First-principles data

1. CuNCO [P21/m], biaxially strained by -1.5% in the (001) plane: rev-vdW-DF2 (remark: doubtful: it relaxed to a cell whose proportions differ from the given one's by over 8%) hole eff. mass (directional harmonic avg.) 1.650 m_e, energy difference ΔE with respect to the unstrained lattice 0.288 meV per atom, mean in-plane stress (negative in compression) -0.334 GPa
2. K3ScNb2O8 [P-3m1]: r2SCAN+D3(BJ)-ATM hole eff. mass (directional harmonic avg.) 2.925 m_e
3. Al3GaP2Sb2 [C2]: r²SCAN hole eff. mass (directional harmonic avg.) 0.284 m_e, highest Γ-point phonon frequency of the simulation cell 421.2 cm-1, mixing enthalpy with respect to I-42d Al2PSb and I-42d Ga2PSb 2.530 meV per atom
4. Cd4HgS5 [R3m]: GGA-PBEsol hole eff. mass (directional harmonic avg.) 0.210 m_e, modulus of rigidity (Hill average) 17.26 GPa, isotropic Young's modulus in the Voigt–Reuss–Hill (VRH) scheme 47.34 GPa, second-order elastic constant C11 90.46 GPa, second-order elastic constant C12 49.68 GPa
5. In2BAl2P5 [I-4m2]: GGA-PBEsol hole eff. mass (directional harmonic avg.) 0.253 m_e, modulus of rigidity (Hill average) 42.50 GPa, isotropic Young's modulus in the Voigt–Reuss–Hill (VRH) scheme 109.5 GPa, second-order elastic constant C11 145.8 GPa, second-order elastic constant C12 39.68 GPa
6. Hg2Tl4Cl3F [C222]: r²SCAN hole eff. mass (directional harmonic avg.) 1.797 m_e, highest Γ-point phonon frequency of the simulation cell 196.5 cm-1
7. LuScCu2O2Se2 [P4mm]: LDA+U (remark: doubtful) hole eff. mass (directional harmonic avg.) 0.452 m_e
8. GaVO4 [P2/c]: r²SCAN (remark: doubtful) hole eff. mass (directional harmonic avg.) 1.111 m_e